Calculated properties

compound & space group & measured & method & result \\
\hline
VBeSi & P63/mmc & - & r²SCAN & volumetric mass density 4.31 g/cc; E_hull (compound itself excluded from the hull) 223 meV per atom; cohesive energy 4.62 eV atom⁻¹; total density of states (TDOS) at EF 0.53 per eV per atom \\
CsBeI₃ & #160 & - & r²SCAN & volumetric mass density 3.87 g/cc; E_hull (compound itself excluded from the hull) 30 meV per atom; cohesive energy 2.77 eV atom⁻¹ \\
RbMnCl₄ & #14 & - & r²SCAN+U+rVV10 & volumetric mass density 2.84 g/cc; E_hull (compound itself excluded from the hull) 51 meV per atom \\
Rb2B9C2N7 & Cmcm & - & r²SCAN & volumetric mass density 2.24 g/cc; E_hull (compound itself excluded from the hull) -62 meV per atom; cohesive energy 6.35 eV atom⁻¹ \\
ThUHg6 & P-3m1 & - & GGA-PBE & volumetric mass density 13.83 g/cc; E_hull (compound itself excluded from the hull) 69 meV per atom; cohesive energy 1.76 eV atom⁻¹; total density of states (TDOS) at EF 1.01 per eV per atom \\
CsMgVO₄ & #216 & - & r²SCAN & volumetric mass density 3.10 g/cc; E_hull (compound itself excluded from the hull) 19 meV per atom; cohesive energy 5.31 eV atom⁻¹ \\
BaTh(BO₃)₂ & #148 & - & r²SCAN & volumetric mass density 5.38 g/cc; E_hull (compound itself excluded from the hull) 43 meV per atom; cohesive energy 6.98 eV atom⁻¹ \\
CuBO₂ & #166 & - & r²SCAN & volumetric mass density 5.88 g/cc; E_hull (compound itself excluded from the hull) 710 meV per atom; cohesive energy 5.06 eV atom⁻¹ \\
LiZnPS₄ & #82 & - & r²SCAN+rVV10 & volumetric mass density 2.79 g/cc; E_hull (compound itself excluded from the hull) 12 meV per atom; cohesive energy 3.51 eV atom⁻¹ \\
ZrTaCN & P4/mmm & - & GGA-PBEsol & volumetric mass density 10.83 g/cc; mean NN distance 2.233 Å; a-axis lattice constant 3.199 Å; length of lattice vector c 4.467 Å; mean distance d_avg of the 6 nearest atoms from the Zr site 2.252 Å \\
LaPt₃P & #129 & - & r²SCAN & volumetric mass density 13.58 g/cc; E_hull (compound itself excluded from the hull) -9 meV per atom; cohesive energy 6.02 eV atom⁻¹; total density of states (TDOS) at EF 0.37 per eV per atom \\
TaBr₄F & #87 & - & r²SCAN+rVV10 & volumetric mass density 5.12 g/cc; cohesive energy 4.03 eV atom⁻¹ \\
Li₁₂Ca₄La & #187 & - & r²SCAN & volumetric mass density 1.35 g/cc; E_hull (compound itself excluded from the hull) 58 meV per atom; cohesive energy 1.79 eV atom⁻¹; total density of states (TDOS) at EF 0.68 per eV per atom \\
Cs₂HfCl₆ & #164 & Cs2HfCl6 (Fm-3m): density = 3.9 g/cm³ (single crystal) & r²SCAN+rVV10 & volumetric mass density 4.09 g/cc; E_hull (compound itself excluded from the hull) 8 meV per atom; cohesive energy 4.20 eV atom⁻¹ \\
AgTaSe₃ & #63 & - & r²SCAN+rVV10 & volumetric mass density 8.31 g/cc; cohesive energy 4.54 eV atom⁻¹; total density of states (TDOS) at EF 0.037 per eV per atom \\
AgIO₄ & #88 & density = 5.57 g/cm³ & r²SCAN+D4 & volumetric mass density 5.92 g/cc; E_hull (compound itself excluded from the hull) 140 meV per atom \\